* FeNiRhZn (space group F-43m): r²SCAN Fe 3d contribution to N(EF) in states per eV per Fe atom 0.83, Ni 3d contribution to N(EF) in states per eV per Ni atom 1.14, Rh 4d contribution to N(EF) in states per eV per Rh atom 0.58, Zn 3d contribution to N(EF) in states per eV per Zn atom 0.007
* Pt2RhSi (space group C2/m): r²SCAN Pt 5d contribution to N(EF) in states per eV per Pt atom 0.62, Rh 4d contribution to N(EF) in states per eV per Rh atom 1.38, Si 3p contribution to N(EF) in states per eV per Si atom 0.10
* rhombohedral LaCu2Zn (space group R3m): r²SCAN La 5d contribution to N(EF) in states per eV per La atom 1.80, La 4f contribution to N(EF) in states per eV per La atom 0.15, Cu 3d contribution to N(EF) in states per eV per Cu atom 0.11, Zn 3d contribution to N(EF) in states per eV per Zn atom 0.014
* monoclinic MnSb4 (space group C2/m): r2SCAN+rVV10 Mn 3d contribution to N(EF) in states per eV per Mn atom 0.50, Sb 5s contribution to N(EF) in states per eV per Sb atom 0.045, Sb 5p contribution to N(EF) in states per eV per Sb atom 0.30
* orthorhombic V3Co2Rh3 (space group Pmmm): r²SCAN V 3d contribution to N(EF) in states per eV per V atom 0.81, Co 3d contribution to N(EF) in states per eV per Co atom 0.59, Rh 4d contribution to N(EF) in states per eV per Rh atom 0.41
* trigonal LaMgIr2Ga2 (space group P-3m1): r²SCAN La 5d contribution to N(EF) in states per eV per La atom 0.26, La 4f contribution to N(EF) in states per eV per La atom 0.060, Ir 5d contribution to N(EF) in states per eV per Ir atom 0.32, Ga 4s contribution to N(EF) in states per eV per Ga atom 0.039, Ga 4p contribution to N(EF) in states per eV per Ga atom 0.34
* tetragonal Eu2ZnAl7 (space group P4mm): r²SCAN Eu 5d contribution to N(EF) in states per eV per Eu atom 0.25, Eu 4f contribution to N(EF) in states per eV per Eu atom 0.28, Zn 3d contribution to N(EF) in states per eV per Zn atom 0.006, Al 3p contribution to N(EF) in states per eV per Al atom 0.15
* Rh4PdAl5 (space group P4/mmm): r²SCAN Rh 4d contribution to N(EF) in states per eV per Rh atom 0.29, Pd 4d contribution to N(EF) in states per eV per Pd atom 0.23, Al 3p contribution to N(EF) in states per eV per Al atom 0.14
* V5Al2H2 (space group C2/m): r²SCAN V 3d contribution to N(EF) in states per eV per V atom 0.86, Al 3p contribution to N(EF) in states per eV per Al atom 0.11, H 1s contribution to N(EF) in states per eV per H atom 0.011
* tetragonal LaMgSn (space group P4/nmm): r²SCAN La 5d contribution to N(EF) in states per eV per La atom 0.75, La 4f contribution to N(EF) in states per eV per La atom 0.051, Sn 5s contribution to N(EF) in states per eV per Sn atom 0.019, Sn 5p contribution to N(EF) in states per eV per Sn atom 0.056
* SrNiAs (space group P-6m2): r²SCAN Sr 4d contribution to N(EF) in states per eV per Sr atom 0.24, Ni 3d contribution to N(EF) in states per eV per Ni atom 1.00, As 4s contribution to N(EF) in states per eV per As atom 0.019, As 4p contribution to N(EF) in states per eV per As atom 0.50
* tetragonal CaSc3Pt4 (space group P4/mmm): r²SCAN Ca 3d contribution to N(EF) in states per eV per Ca atom 0.40, Sc 3d contribution to N(EF) in states per eV per Sc atom 0.50, Pt 5d contribution to N(EF) in states per eV per Pt atom 0.19